DFT results

Crystal, Symmetry, Method, Volume [Å³ per atom]
ZrGeO3, "R-3, no. 148", HSE06+D3, 15.1